Computed values

TaAlRu$_{2}$ (space group #123) by PBEsol → density of electronic states g(E) within roughly 0.2 eV on either side of the Fermi level 0.227 states/eV per atom, average Fermi velocity 4.830 10⁵ m/s, G$_{VRH}$ 129.2 GPa, Young's modulus (Voigt–Reuss–Hill average) 330.2 GPa, stiffness matrix element C11 425.4 GPa, stiffness matrix element C12 160.3 GPa
RhNiCu (space group #107), +2% biaxial strain in the (001) plane by PBE → density of electronic states g(E) within roughly 0.2 eV on either side of the Fermi level 1.256 states/eV per atom, average Fermi velocity 2.771 10⁵ m/s, spin polarization near the Fermi level -45.96 %, maximum local spin moment 0.712 μ_B, strain energy 3.821 meV atom⁻¹
ordered W$_{0.5}$Mo$_{0.5}$Ge$_{0.5}$Si$_{1.5}$ (space group #38) by WC (remark: doubtful) → density of electronic states g(E) within roughly 0.2 eV on either side of the Fermi level 0.109 states/eV per atom
NaCl-type ZnSe by LDA (remark: doubtful) → density of electronic states g(E) within roughly 0.2 eV on either side of the Fermi level 0.296 states/eV per atom
Mo$_{3}$Ag (space group #123) by r²SCAN+SOC → density of electronic states g(E) within roughly 0.2 eV on either side of the Fermi level 0.699 states/eV per atom, average Fermi velocity 5.863 10⁵ m/s
hexagonal MoP, at 8 GPa by PBE → density of electronic states g(E) within roughly 0.2 eV on either side of the Fermi level 0.376 states/eV per atom, average Fermi velocity 6.396 10⁵ m/s, direction-averaged Drude plasma frequency 5.593 eV, basal-plane Drude plasma energy ħω_p 5.279 eV, Drude plasma frequency for light polarized along c 6.172 eV, directionally averaged resistivity–mean free path product 10.98 10⁻¹⁶ Ω m²
TiMoN2 (space group P-3m1), (10-10) surface, 9.8 Å film by revPBE → density of electronic states g(E) within roughly 0.2 eV on either side of the Fermi level 0.470 states/eV per atom
Ta2VN3 (space group P-6m2) by r2SCAN (remark: doubtful) → density of electronic states g(E) within roughly 0.2 eV on either side of the Fermi level 0.053 states/eV per atom
cubic LaH$_{2}$ by PBE+SOC → density of electronic states g(E) within roughly 0.2 eV on either side of the Fermi level 0.319 states/eV per atom, average Fermi velocity 5.058 10⁵ m/s
AgAl (space group #10) by r2SCAN → density of electronic states g(E) within roughly 0.2 eV on either side of the Fermi level 0.311 states/eV per atom
ScAuGe (space group #186) by PBE (remark: doubtful) → density of electronic states g(E) within roughly 0.2 eV on either side of the Fermi level 0.175 states/eV per atom
Na$_{4}$SrCS (space group #187) by PBEsol+SOC (remark: doubtful) → density of electronic states g(E) within roughly 0.2 eV on either side of the Fermi level 0.189 states/eV per atom
TiP-type ZrAs (space group P63/mmc), at 16 GPa by r²SCAN+SOC → density of electronic states g(E) within roughly 0.2 eV on either side of the Fermi level 0.265 states/eV per atom
MoRu$_{9}$ (space group #187), -1.5% biaxial strain in the (0001) plane, other dimensions held by r2SCAN → density of electronic states g(E) within roughly 0.2 eV on either side of the Fermi level 0.797 states/eV per atom, strain energy 15.85 meV atom⁻¹, ⟨σ$_{∥}$⟩ (tension positive) -12.83 GPa
MoGeC$_{2}$ (space group #160), on the lattice of MoSiC2 by PBEsol → density of electronic states g(E) within roughly 0.2 eV on either side of the Fermi level 0.337 states/eV per atom, average Fermi velocity 3.647 10⁵ m/s, direction-averaged Drude plasma frequency 3.405 eV, basal-plane Drude plasma energy ħω_p 3.825 eV, Drude plasma frequency for light polarized along c 2.350 eV, directionally averaged resistivity–mean free path product 18.67 10⁻¹⁶ Ω m²
Mo (space group Im-3m), at 15 GPa by PBE → density of electronic states g(E) within roughly 0.2 eV on either side of the Fermi level 0.606 states/eV per atom, average Fermi velocity 8.254 10⁵ m/s